Computed values

r²SCAN gives Y₂GeO₅ (yttrium oxyorthogermanate) (space group P2₁/c) an isochoric specific heat at 298 K of 0.462 J/(g K).

r²SCAN predicts that fingerite (V₆Cu₁₁O₂₆) has an isochoric specific heat at 298 K of 0.570 J/(g K).

r²SCAN gives InScO₃ (space group P6₃/mmc) an isochoric specific heat at 298 K of 0.468 J/(g K).

r²SCAN predicts that ScYO₂Te (space group P2₁/m) has an isochoric specific heat at 298 K of 0.357 J/(g K).

r²SCAN predicts that Sr₂S₂O₇ (space group Cm) has an isochoric specific heat at 298 K of 0.544 J/(g K).